[DFT (PBEsol)] TiRhAl2 (P4/mmm): (ρλ)_avg over directions = 9.868 10⁻¹⁶ Ω m², in-plane ρ_0 × λ (⊥ c) = 8.576 10⁻¹⁶ Ω m², bulk resistivity × MFP, c direction = 14.13 10⁻¹⁶ Ω m², VRH Poisson's ratio = 0.309, speed of sound (longitudinal, polycrystalline) = 6.524 km/s, transverse acoustic velocity v_T in polycrystalline form = 3.431 km/s